DFT results

According to DFT-r2SCAN, P2Pd2Zr (#164) has a net moment per formula unit of 0.00 μB. According to DFT-r2SCAN, In8Se22W7 (#174) has a net moment per formula unit of 0.00 μB. At the DFT-HSE06 level, Mg2O6ScTa (#146) shows a net moment per formula unit of 0.00 μB. According to r²SCAN+rVV10, S4Sn3 (#12) has a net moment per formula unit of 0.00 μB. According to DFT-PBE, CuLi2MoNaSe4 (#111) (remark: not the ground state) has a net moment per formula unit of 2.00 μB. At the DFT-r2SCAN level, GaSbTi6 (#200) shows a net moment per formula unit of 0.00 μB. According to DFT-r2SCAN, MnNi4Pt (#65) has a net moment per formula unit of 7.00 μB. According to DFT-r2SCAN, B4BaC4Sr (#97) has a net moment per formula unit of 0.00 μB. At the r²SCAN+rVV10 level, Cu3K3S2Se (#63) shows a net moment per formula unit of 0.00 μB. At the HSE06+D3 level, NaLi3(NH2)4 (I-4) shows a net moment per formula unit of 0.00 μB. According to DFT-r2SCAN, Ba9Na3Pd2 (#164) has a net moment per formula unit of 0.00 μB. At the TM level, Cs2CuI6Mn (#139) shows a net moment per formula unit of 4.0 μB.